tetragonal Fe2NiTa [No. 123]
functional: r²SCAN
principal EFG component Vzz at the Ta site: -1.20 ×10²¹ V/m²
quadrupole asymmetry parameter for tantalum: 0.00
magnitude of the Ta quadrupole coupling constant: 92.1 MHz
highest-frequency Ta NQR line: 19.7 MHz
principal EFG component Vzz at the Fe site: -2.73 ×10²¹ V/m²
quadrupole asymmetry parameter for iron: 0.56

orthorhombic Ga7MgZn2 [No. 65]
functional: r²SCAN
principal EFG component Vzz at the Mg site: 0.23 ×10²¹ V/m²
quadrupole asymmetry parameter for magnesium: 0.83
magnitude of the Mg quadrupole coupling constant: 1.09 MHz
highest-frequency Mg NQR line: 0.297 MHz
principal EFG component Vzz at the Zn site: 2.63 ×10²¹ V/m²
quadrupole asymmetry parameter for zinc: 0.08